Calculated properties

r²SCAN+rVV10 run on Ba2RhPtBi4 intermetallic in Amm2 finished: unscreened plasma energy of free electrons = 3.15 eV, least unscreened plasma energy over polarisations = 2.04 eV, lowest plasmon = 11.40 eV, plasmonic quality −ε1/ε2 at 633 nm = 0.07, sunlight absorbed by an opaque piece = 47 %, daylight through a 10 nm film = 34 %
r²SCAN+rVV10 run on Cs2NaScBi2 in Ibam finished: formation energy = -0.73 eV/atom
r2SCAN meta-GGA run on PrBiO2Cl2 in P4mm finished: distance to the next valence band = 0.52 eV
r2SCAN meta-GGA run on Cu2CdSiS4 in Pmn2_1, at 300 K finished: cubic forces at classical thermal displacements percent of harmonic = 21, four phonon percent of heat carrying phonons scattering = 14, tunnelling percent of conductivity = 4
HSE06 hybrid DFT run on a-La2O3, O-site C, mean over sites (remark: this method failed its lab check; a learned potential made the glass) finished: transition level above valence band (+1/-1) = 3.53 eV, transition level below conduction band (+1/-1) = 1.25 eV, transition level above valence band (0/-2) = 3.42 eV, transition level below conduction band (0/-2) = 1.36 eV, transition level above valence band (+1/-2) = 3.44 eV, transition level below conduction band (+1/-2) = 1.33 eV
r2SCAN meta-GGA run on LiSiBO4 in I-4 finished: electron Frohlich coupling = 1.87, electron polaron binding = 207 meV, electron polaron mass = 0.82 m_e, hole Frohlich coupling = 4.24, hole polaron binding = 486 meV
HSE06 hybrid DFT run on TiCo2Al intermetallic in P4/mmm finished: computed band gap = 0.00 eV
r2SCAN meta-GGA run on LaYMg2 intermetallic in P4/mmm finished: magnetisation = 0.002 T, spin polarisation at Fermi level = -4 %
r2SCAN meta-GGA run on Ti3Al in P63/mmc finished: mean phonon frequency (Ti) = 213 cm-1, mean phonon frequency (Al) = 285 cm-1
r2SCAN meta-GGA run on Sn4S3Se3Te2 in Pm, neutral Sn-on-Te antisite (site 2 of 2), 24-atom cell finished: density of states within about 0.4 eV of the Fermi level = 0.221 states/eV per atom
HSE12s run on HfPtNi2 intermetallic in P4/mmm finished: density of states within about 0.2 eV of the Fermi level = 0.221 states/eV per atom, mean Fermi velocity = 3.412 10⁵ m/s
rVV10 run on Pb2CdO2ICl in Cm finished: hole mass (harmonic mean over directions) = 1.663 m_e, shear modulus (Hill average) = 12.46 GPa, Young's modulus (Hill average) = 32.90 GPa, highest zone-centre vibration of the computed cell = 435.8 cm⁻¹, energy of mixing from Pb2CdO2Cl2 and Pb2CdO2I2 in the C2/m structure = 12.88 meV/atom, Poisson's ratio (Hill average) = 0.321